Calculated properties

When tetragonal barium tantalum oxide Ba$_2$Ta$_5$O$_9$ in P4/mmm, No. 123 is calculated with r²SCAN, the G is 127 GPa and the elastic modulus (E) is 316 GPa.